PrMnSi2 (Cmcm) by r2SCAN → V$_{zz}$ at the Mn nucleus 0.65 ×10²¹ V/m², EFG asymmetry parameter η at the Mn site 0.93, Mn NQCC (absolute value) 5.17 MHz, frequency of the uppermost Mn NQR line 1.38 MHz
Cu2RhGe (Fmmm) by r2SCAN → V$_{zz}$ at the Rh nucleus -6.63 ×10²¹ V/m², EFG asymmetry parameter η at the Rh site 0.66, V$_{zz}$ at the Ge nucleus 6.86 ×10²¹ V/m², EFG asymmetry parameter η at the Ge site 0.46, Ge NQCC (absolute value) 32.5 MHz, frequency of the uppermost Ge NQR line 5.33 MHz
AuBiSb$_{2}$ (C2/m, No. 12) by r2SCAN+rVV10 → V$_{zz}$ at the Bi nucleus -12.6 ×10²¹ V/m², Bi NQCC (absolute value) 129 MHz, frequency of the uppermost Bi NQR line 21.4 MHz, V$_{zz}$ at the Sb nucleus -6.89 ×10²¹ V/m², EFG asymmetry parameter η at the Sb site 0.15
FeNi5Pt2 (Pbam) by r2SCAN → V$_{zz}$ at the Fe nucleus 2.28 ×10²¹ V/m², EFG asymmetry parameter η at the Fe site 0.48
Zr$_{3}$FePd$_{12}$ (P4/mmm, No. 123) by r2SCAN → V$_{zz}$ at the Fe nucleus -0.71 ×10²¹ V/m², EFG asymmetry parameter η at the Fe site 0.11
Ca2Pd6B (P4/mmm) by r2SCAN → V$_{zz}$ at the Ca nucleus 0.12 ×10²¹ V/m², EFG asymmetry parameter η at the Ca site 0.00, Ca NQCC (absolute value) 0.120 MHz, frequency of the uppermost Ca NQR line 0.026 MHz, V$_{zz}$ at the B nucleus -0.29 ×10²¹ V/m², EFG asymmetry parameter η at the B site 0.00
LaInAl (Immm) by r2SCAN → V$_{zz}$ at the La nucleus 2.20 ×10²¹ V/m², EFG asymmetry parameter η at the La site 0.07, La NQCC (absolute value) 11.0 MHz, frequency of the uppermost La NQR line 2.35 MHz, V$_{zz}$ at the In nucleus -2.47 ×10²¹ V/m², EFG asymmetry parameter η at the In site 0.84
Y$_{2}$Ir$_{2}$Al$_{3}$ (C2/m, No. 12) by r2SCAN → V$_{zz}$ at the Y nucleus -10.4 ×10²¹ V/m², EFG asymmetry parameter η at the Y site 0.30
MgWPt$_{6}$ (P4/mmm, No. 123) by r2SCAN → V$_{zz}$ at the Mg nucleus 0.34 ×10²¹ V/m², EFG asymmetry parameter η at the Mg site 0.00, Mg NQCC (absolute value) 1.62 MHz, frequency of the uppermost Mg NQR line 0.487 MHz, V$_{zz}$ at the W nucleus 2.35 ×10²¹ V/m², EFG asymmetry parameter η at the W site 0.00
AgGa(SO$_{4}$)$_{2}$ (C2/m, No. 12) by r2SCAN → V$_{zz}$ at the Ag nucleus -5.42 ×10²¹ V/m², EFG asymmetry parameter η at the Ag site 0.67, V$_{zz}$ at the Ga nucleus 1.63 ×10²¹ V/m², EFG asymmetry parameter η at the Ga site 0.94, Ga NQCC (absolute value) 6.74 MHz, frequency of the uppermost Ga NQR line 3.83 MHz
MgMnV(PO$_{4}$)$_{2}$F$_{2}$ (P$\bar{1}$, No. 2) by r2SCAN+U → V$_{zz}$ at the P nucleus 2.16 ×10²¹ V/m², EFG asymmetry parameter η at the P site 0.47, V$_{zz}$ at the F nucleus 9.01 ×10²¹ V/m², EFG asymmetry parameter η at the F site 0.55
Pd$_{4}$Pt$_{3}$Ag$_{2}$ (C2/m, No. 12) by r2SCAN → V$_{zz}$ at the Ag nucleus 2.29 ×10²¹ V/m², EFG asymmetry parameter η at the Ag site 0.06
Y2SiO4Se (Pbcm) by r2SCAN → V$_{zz}$ at the Si nucleus 2.27 ×10²¹ V/m², EFG asymmetry parameter η at the Si site 0.14, V$_{zz}$ at the Se nucleus 4.57 ×10²¹ V/m², EFG asymmetry parameter η at the Se site 0.87
Rb$_{2}$PaBr$_{4}$Cl$_{2}$ (C2/m, No. 12) by r2SCAN+rVV10 → V$_{zz}$ at the Rb nucleus -1.61 ×10²¹ V/m², EFG asymmetry parameter η at the Rb site 0.06, Rb NQCC (absolute value) 5.18 MHz, frequency of the uppermost Rb NQR line 2.59 MHz, V$_{zz}$ at the Br nucleus 6.37 ×10²¹ V/m², EFG asymmetry parameter η at the Br site 0.63
Li$_{4}$CaBi$_{2}$ (R$\bar{3}$m, No. 166) by r2SCAN → V$_{zz}$ at the Ca nucleus -0.48 ×10²¹ V/m², EFG asymmetry parameter η at the Ca site 0.00, Ca NQCC (absolute value) 0.470 MHz, frequency of the uppermost Ca NQR line 0.101 MHz, V$_{zz}$ at the Bi nucleus 7.22 ×10²¹ V/m², EFG asymmetry parameter η at the Bi site 0.00
SrMn$_{6}$Ge$_{6}$ (Cmmm, No. 65) by r2SCAN → V$_{zz}$ at the Sr nucleus -1.48 ×10²¹ V/m², EFG asymmetry parameter η at the Sr site 0.29, Sr NQCC (absolute value) 10.9 MHz, frequency of the uppermost Sr NQR line 1.80 MHz